When rhombohedral CoIr<sub>3</sub> [R-3m] is calculated with PBEsol, the unit cell volume (hexagonal axes, Z = 3) is 159.3 Å³.
We ran HSE06 on rhombohedral In<sub>3</sub>B<sub>2</sub>NAs<sub>4</sub> [R3m] and found that its unit cell volume (hexagonal axes) is 582.5 Å³ and its number of formula units Z is 3.
We ran r2SCAN on orthorhombic MoTi<sub>5</sub> [Cmmm] and found that its unit cell volume (Z = 2) is 202.9 Å³.
When cubic Sc [Im-3m] is calculated with PBE, the unit cell volume is 49.60 Å³, the number of atoms in the cell is 2 and the volume per atom is 24.80 Å³.
We ran PBEsol on triclinic SnTiTeSSe<sub>2</sub> [P1] and found that its unit cell volume (Z = 1) is 173.6 Å³.
When tetragonal Ta<sub>2</sub>ScC<sub>3</sub> [I4/mmm] is calculated with r2SCAN, the unit cell volume is 136.6 Å³ and the number of atoms in the cell is 12.
We ran EAM (force field) on trigonal AlFe<sub>2</sub> [P-3m1] and found that its unit cell volume is 38.18 Å³, its number of formula units Z is 1 and its volume per atom is 12.73 Å³.
When trigonal Sc<sub>2</sub>NaSe<sub>3</sub> [P-3m1] is calculated with r2SCAN, the unit cell volume (Z = 1) is 132.1 Å³.
When AgCu2AsTe4 [I-42m] is calculated with PET-MAD-S 1.6 (machine-learned potential), the unit cell volume (Z = 2) is 450.4 Å³.
When orthorhombic Ag<sub>2</sub>Se [Cmcm] is calculated with SevenNet-0 (machine-learned potential), the unit cell volume is 290.7 Å³ and the number of atoms in the cell is 12.
We ran PET-MAD-S 1.6 (machine-learned potential) on rhombohedral Al<sub>5</sub>P<sub>3</sub>N<sub>2</sub> [R3m] and found that its unit cell volume (hexagonal axes, Z = 3) is 481.3 Å³.
We ran r2SCAN on KLa2IrO6 [P21/c] and found that its unit cell volume is 300.0 Å³ and its number of atoms in the cell is 20.